Calculated properties

At the r²SCAN+rVV10 level, orthorhombic Ti₂O₇S in F222 shows a total spin moment of 0.00 μB/formula unit.
At the PBE+U level, trigonal CrNb₂Sr₃O₉ in P3̄m1 shows a net magnetic moment of 2.00 μB/formula unit.
At the r²SCAN+rVV10 level, CsHf8N10 in R-3m shows a net moment of 0.00 μB/formula unit.
At the DFT (PBE) level, hexagonal Gd₃Rb₂AsS₄ in P6₃/mmc shows a total magnetic moment of 0.00 μB per formula unit.
At the r2SCAN meta-GGA level, tetragonal Mn₂ReGeC in P4/mmm shows a magnetic moment per formula unit of 0.00 μB.
At the r2SCAN meta-GGA level, CuPtAsO6 in P-31c shows a magnetic moment per formula unit of 2.00 μB.
According to r²SCAN+rVV10, tetragonal MoNbS in P4/nmm has a total magnetic moment per formula unit of 0.00 μ_B.
At the r2SCAN meta-GGA level, NbGe6 in P-1 shows a net magnetic moment of 0.00 μB per formula unit.
At the r2SCAN meta-GGA level, Mn3Pt4Au in Pmmm shows a net magnetic moment of 4.53 μB per formula unit.
According to HSE12s, double perovskite MnCoY₂O₆ (remark: other calculations of this phase find no net moment) has a net magnetic moment of 6.0 μB/formula unit.
According to DFT (PBEsol), cubic CrYF₆ in Fm3̄m (remark: other calculations of this phase find no net moment) has a total magnetic moment of 3.00 μB/formula unit.
At the r2SCAN meta-GGA level, Mg2IrH3 in P4/mmm shows a net magnetic moment of 0.00 μB per formula unit.
At the r2SCAN meta-GGA level, tetragonal Fe₂TcB in I4̄ shows a magnetic moment per formula unit of 5.09 μB.
According to r²SCAN+U, tetragonal V₂Cu₂BaO₈ in I4̄2d has a net magnetic moment of 0.00 μB per formula unit.
According to PBE+U, orthorhombic MnRbAsO₄ in Pnma has a total spin moment per formula unit of 0.00 μB.
At the BLYP level, trigonal FeRbO₆I in P312 shows a magnetic moment of 2.00 μB per formula unit.